Computed values

La8CoRuPt2 in P2/m, 99Ru Mössbauer spectrum by r2SCAN meta-GGA => Ru Mössbauer shift δ (w.r.t. Ru metal) 0.40 mm/s, nuclear quadrupole coupling constant of ruthenium 0.59 mm/s, V$_{zz}$(Ru) 7.66 ×10²¹ V/m², EFG asymmetry (Ru) 0.49
Y3Ru2 in I4/mmm, 99Ru Mössbauer spectrum by r2SCAN+rVV10 => Ru Mössbauer shift δ (w.r.t. Ru metal) -0.11 mm/s, nuclear quadrupole coupling constant of ruthenium 0.20 mm/s, V$_{zz}$(Ru) 2.61 ×10²¹ V/m², EFG asymmetry (Ru) 0.00
Sc$_4$Co$_2$RuSn in R$\bar{3}$m, no. 166, Mössbauer hyperfine parameters of 99Ru by r2SCAN meta-GGA => Ru Mössbauer shift δ (w.r.t. Ru metal) 0.12 mm/s, nuclear quadrupole coupling constant of ruthenium 0.42 mm/s, V$_{zz}$(Ru) 5.44 ×10²¹ V/m², EFG asymmetry (Ru) 0.00
W$_5$RuIr$_4$ in P4/mmm, no. 123, Mössbauer hyperfine parameters of 99Ru by r2SCAN meta-GGA => Ru Mössbauer shift δ (w.r.t. Ru metal) 0.05 mm/s, nuclear quadrupole coupling constant of ruthenium -0.02 mm/s, V$_{zz}$(Ru) -0.20 ×10²¹ V/m², EFG asymmetry (Ru) 0.00